formula; space group; system; functional; remark; result
monoclinic AuCu₆Pt₃; P2₁/m; -; r²SCAN; -; "Pt 5d PDOS at E_F (states/eV/Pt atom) 0.39; Cu 3d PDOS at E_F (states/eV/Cu atom) 0.15; Au 5d PDOS at E_F (states/eV/Au atom) 0.053"
MoS2; -; O migration by the interstitial mechanism, bulk 2H, charge 0; RPA+ on r²SCAN's orbitals; this method missed its lab check; activation energy for migration in the (0 0 1) plane 1.72 eV
orthorhombic Ag₅LaSe₄; Immm; -; r²SCAN; -; occupied Se 4p band center relative to the Fermi level -3.13 eV
monoclinic Am₂O₂I; C2/m; -; r²SCAN; -; "average Bader volume per Am atom 21.3 Å^3; average Bader volume per O atom 14.0 Å^3; average Bader volume per I atom 42.1 Å^3"
trigonal RuHg₃O₂F₆; P3̄m1; -; r²SCAN+rVV10 shifted to the HSE06 gap; -; "RI at 589 nm (polarization ⊥ c) 1.90; n_c(589 nm) 1.74"
Hf5NbMn6; Immm; -; r²SCAN; -; "saturation magnetization 0.82 T; degree of spin polarisation at the Fermi energy -24 %"
monoclinic Ga₂Ag₂Te₃Se; C2; -; r²SCAN; signs depend on the cell's orientation; "second-order nonlinear coefficient d23 107 pm/V; second-order nonlinear coefficient d16 -92.2 pm/V; second-order nonlinear coefficient d14 87.2 pm/V; second-order nonlinear coefficient d22 19.0 pm/V"
Ba8InGe2; C2/m; -; r²SCAN; -; "average Bader volume per Ba atom 39.0 Å^3; average Bader volume per In atom 68.5 Å^3; average Bader volume per Ge atom 54.0 Å^3"